Calculated properties

Q: What does r2SCAN give for AgNO3 (space group R-3c)?
A: The volume of the unit cell (hexagonal axes, Z = 6) is 392.5 Å³.

Q: What does HSE06 give for BaGeO5Si (space group P2_12_12_1)?
A: The unit cell volume is 513.6 Å³ and the number of atoms in the cell is 32.

Task: estimate the PET-MAD-S 1.6 (machine-learned potential) result for AsPdSe (space group P2_13).
Answer: volume of the unit cell (12 atoms) 232.4 Å³

Q: What does r2SCAN give for ordered AgAlTe0.125S1.875 (space group C2)?
A: The unit cell volume is 1388 Å³ and the number of atoms in the cell is 64.

Q: What does PET-OMat-S (machine-learned potential) give for FeV (space group P4/mmm)?
A: The conventional cell volume (Z = 1) is 23.83 Å³.

Q: What does r2SCAN give for AgAl2La (space group R-3m)?
A: The unit cell volume (hexagonal axes, 36 atoms) is 764.6 Å³.

Q: What does r2SCAN give for GdNi4Y (space group F-43m)?
A: The unit cell volume (Z = 4) is 362.9 Å³ and the volume per atom is 15.12 Å³.

Q: What does PET-OMat-S (machine-learned potential) give for CdPt2Se3 (space group P-3m1)?
A: The conventional cell volume is 261.3 Å³, the number of formula units Z is 2 and the volume per atom is 21.77 Å³.

Q: What does r2SCAN give for AcNaTe2 (space group R-3m)?
A: The unit-cell volume (hexagonal axes, Z = 3) is 446.2 Å³.

Q: What does r2SCAN give for AlO6Sb2 (space group P4_2/mnm)?
A: The unit cell volume is 203.4 Å³, the number of formula units Z is 2 and the volume per atom is 11.30 Å³.

Task: estimate the r2SCAN result for LiZnSb (space group F-43m).
Answer: unit cell volume 255.2 Å³, number of formula units Z 4 and volume per atom 21.27 Å³

Q: What does PBE+D2 give for Al3NAs2 (space group P3m1)?
A: The unit cell volume is 109.0 Å³, the number of atoms in the cell is 6 and the volume per atom is 18.16 Å³.

Task: estimate the PBEsol result for Cu2SnS3 (space group Imm2).
Answer: volume of the conventional unit cell (12 atoms) 234.3 Å³

Q: What does PBEsol give for quartz-type GeO2?
A: The unit cell volume is 122.7 Å³ and the number of atoms in the cell is 9.

Task: estimate the r2SCAN result for Ir.
Answer: unit cell volume (4 atoms) 56.99 Å³

Task: estimate the HSE06 result for KNa2As (space group Fm-3m).
Answer: unit cell volume (Z = 4) 399.2 Å³

Q: What does PBEsol give for CaNi4Si6 (space group I-42m)?
A: The cell volume (Z = 2) is 305.2 Å³.

Q: What does WC give for antiperovskite CCo3Zn?
A: The volume of the conventional unit cell is 50.69 Å³ and the number of formula units Z is 1.

Task: estimate the r2SCAN result for RhS2Tl (space group R-3m).
Answer: volume of the unit cell (hexagonal axes) 243.7 Å³, number of atoms in the cell 12 and volume per atom 20.31 Å³

Task: estimate the MACE-MPA-0 (machine-learned potential) result for Mo2B3 (space group Cmcm).
Answer: unit cell volume 188.4 Å³ and number of formula units Z 4

Q: What does HSE06 give for CSiSn2 (space group Cm)?
A: The unit cell volume is 170.3 Å³, the number of formula units Z is 2 and the volume per atom is 21.29 Å³.

Q: What does TM give for Al2Co3Nb (space group P4/mmm)?
A: The conventional cell volume is 72.34 Å³ and the number of formula units Z is 1.

Task: estimate the r²SCAN+rVV10 result for RbGa3Br8 (space group C2/m).
Answer: conventional cell volume (Z = 2) 841.7 Å³

Task: estimate the r2SCAN result for Pd2Cm2O7 (space group Fd-3m).
Answer: unit-cell volume (88 atoms) 1105 Å³